| crystal | symmetry | functional | result |
|---|---|---|---|
| WPtRh | P4/nmm, tetragonal | GAM | unit cell volume 91.55 Å³; number of atoms in the cell 6 |
| HfSi7C8 | P3m1 | PBE | unit cell volume (Z = 1) 178.6 Å³; volume per atom 11.16 Å³ |